Computed values

GaAlSe3 [Cc, no. 9] | PET-OMAD-S (machine-learned potential) | volume of the conventional unit cell: 490.2 Å³ | number of formula units Z: 4 | volume per atom: 24.51 Å³
CsKRbIrH6 [F-43m, no. 216] | r2SCAN+D3(BJ)-ATM | volume of the conventional unit cell (Z = 4): 655.4 Å³
TiRuCu2 [P4/mmm] | OFR2 | volume of the conventional unit cell: 51.10 Å³ | number of atoms in the cell: 4 | volume per atom: 12.77 Å³
YAlN2 [P3m1, no. 156] | PBEsol | volume of the conventional unit cell (Z = 1): 56.40 Å³
Au2HgGeS4 [I-42m, no. 121] | r2SCAN | volume of the conventional unit cell: 364.5 Å³ | number of atoms in the cell: 16
silicon(IV) selenide [P3221, no. 154] | r2SCAN | volume of the conventional unit cell: 231.6 Å³ | number of formula units Z: 3 | volume per atom: 25.73 Å³
lanthanum tritelluride [Cmcm, no. 63] | rVV10 | volume of the conventional unit cell: 540.5 Å³ | number of atoms in the cell: 16 | volume per atom: 33.78 Å³
Na2TlAs5S9 [P1, no. 1] | r2SCAN+rVV10 | volume of the conventional unit cell (Z = 1): 414.5 Å³
BaCaCdPBi [Cmc21, no. 36] | SevenNet-0 (machine-learned potential) | volume of the conventional unit cell: 624.6 Å³ | number of atoms in the cell: 20
Ni3AlO6 [R3, no. 146] | r2SCAN | volume of the conventional unit cell (hexagonal axes): 265.8 Å³ | number of atoms in the cell: 30
ordered Li2Se0.25S0.75 [Pm-3m, no. 221] | PET-OMat-S (machine-learned potential) | volume of the conventional unit cell (12 atoms): 192.6 Å³
H2POI3 [Cm, no. 8] | optB86b-vdW | volume of the conventional unit cell: 358.5 Å³ | number of formula units Z: 2 | volume per atom: 25.61 Å³
L12 hafnium trialuminide | PET-OMAD-S (machine-learned potential) | volume of the conventional unit cell: 66.74 Å³ | number of atoms in the cell: 4
Y2C electride [R-3m] | MS2 | volume of the conventional unit cell (hexagonal axes, Z = 3): 206.0 Å³
Y2IrAgGa4 [Amm2, no. 38] | r2SCAN | volume of the conventional unit cell: 297.1 Å³ | number of atoms in the cell: 16 | volume per atom: 18.57 Å³
Li2MgI4 [Cmmm, no. 65] | HSE06 | volume of the conventional unit cell: 431.5 Å³ | number of formula units Z: 2 | volume per atom: 30.82 Å³
TaWV2C4 [C2/m, no. 12] | HSE06 | volume of the conventional unit cell (16 atoms): 155.4 Å³ | volume per atom: 9.714 Å³
Sb2Ga3As5 [Imm2, no. 44] | SG4 | volume of the conventional unit cell: 524.9 Å³ | number of atoms in the cell: 20 | volume per atom: 26.24 Å³
Ni2Pd9Cu [P4/mmm, no. 123] | r2SCAN | volume of the conventional unit cell: 169.6 Å³ | number of atoms in the cell: 12
NaCuFe2O4 [Pc] | r2SCAN | volume of the conventional unit cell (16 atoms): 197.3 Å³
CaAgAs [F-43m] | r2SCAN+D3(BJ) | volume of the conventional unit cell (Z = 4): 273.0 Å³
YCo2Ge2 [I4/mmm, no. 139] | LDA | volume of the conventional unit cell (10 atoms): 149.6 Å³ | volume per atom: 14.96 Å³
ThAsS [P4/nmm] | LDA | volume of the conventional unit cell: 127.8 Å³ | number of formula units Z: 2 | volume per atom: 21.30 Å³
In6Te3Se2S [P1, no. 1] | SevenNet-l3i5+D3(BJ) (machine-learned potential) | volume of the conventional unit cell: 352.9 Å³ | number of atoms in the cell: 12
Cs2CoSe2 [Ibam, no. 72] | PET-OMat-S (machine-learned potential) (remark: not the ground state) | volume of the conventional unit cell: 716.6 Å³ | number of atoms in the cell: 20
Na2Mg(CO3)2 [R-3, no. 148] | PBE | volume of the conventional unit cell (hexagonal axes): 359.7 Å³ | number of formula units Z: 3
TmPtGe [Pnma, no. 62] | r2SCAN | volume of the conventional unit cell (Z = 4): 224.4 Å³ | volume per atom: 18.70 Å³
NaSmP2S6 [P21/c, no. 14] | HSEsol | volume of the conventional unit cell: 862.8 Å³ | number of atoms in the cell: 40
IrSeI [P42/mmc] | rev-vdW-DF2 | volume of the conventional unit cell: 313.9 Å³ | number of formula units Z: 4
Bi8O8Te3S [P4/mmm, no. 123] | r2SCAN | volume of the conventional unit cell (Z = 1): 395.7 Å³ | volume per atom: 19.79 Å³
Zn8CrTi7N16 [P1, no. 1] | r2SCANh | volume of the conventional unit cell: 378.9 Å³ | number of formula units Z: 1 | volume per atom: 11.84 Å³
Al3As2Sb [I-4m2, no. 119] | r2SCAN | volume of the conventional unit cell (12 atoms): 299.7 Å³